Calculated properties

According to r2SCAN+U, rutile CoF2 has a √⟨u_c²⟩ of Co at 298 K of 0.071 Å, an rms vibrational amplitude of cobalt in a direction perpendicular to c at 298 K of 0.087 Å, a √⟨u_c²⟩ of F at 298 K of 0.089 Å and an rms vibrational amplitude of fluorine in a direction perpendicular to c at 298 K of 0.117 Å.
At the r²SCAN level, ErFeC2 (space group Amm2) shows a largest local spin moment inside an atomic sphere, neglecting 4f moments of 1.63 μ_B.
According to HISS, HfCu (space group P4/nmm) has a lowest optical-branch frequency at the BZ center (negative for an imaginary mode) of 128.0 1/cm.
At the r²SCAN level, Sr2Pt4In3Ga (space group P-4m2) shows a Ga quadrupolar coupling magnitude of 11.4 MHz and a Ga NQR frequency ν_NQR (highest line) of 5.71 MHz.